## SnAg2CaTe4 in #121
SevenNet-l3i5 (machine-learned potential) results
enthalpy of formation: -0.46 eV per atom

## ZnB2O4 in #15, at 600 K
r²SCAN results
lattice thermal conductivity κL in the a direction: 3.5 W/(m·K)
b-axis lattice thermal conductivity: 4.9 W/(m·K)
c-axis lattice thermal conductivity: 8.3 W/(m·K)

## Nb4Si3GeTe4 in I-42m
rVV10 results
single-crystal elastic constant C33: 56.47 GPa
single-crystal elastic constant C44: 9.48 GPa
νH: 0.276

## NaO3 in P21, at 20 GPa
r²SCAN results
remark: doubtful: the cell's symmetry or starting geometry may have kept it from a lower structure
lowest ω_opt(Γ) (< 0 if imaginary): 92.50 cm⁻¹

## LiBa2Pd4Bi3 in P-4m2
r²SCAN+rVV10 results
N_5d(EF) of Ba in states/(eV·Ba atom): 0.45
N_4d(EF) of Pd in states/(eV·Pd atom): 0.30
N_6s(EF) of Bi in states/(eV·Bi atom): 0.024
N_6p(EF) of Bi in states/(eV·Bi atom): 0.59

## RbSb2Te4 in P-1
r²SCAN+rVV10 results
energy above the convex hull: 0.0 meV per atom
cohesive energy of the solid: 2.75 eV per atom
density: 5.56 g/cm3
formation energy with SOC: -0.394 eV per atom

## Ga2SiS in #122
vdW-DF2 results
enthalpy of formation: -0.37 eV per atom

## WGd6O12 in #148
r²SCAN results
NN W–O separation: 1.94 Å
NN Gd–O separation: 2.22 Å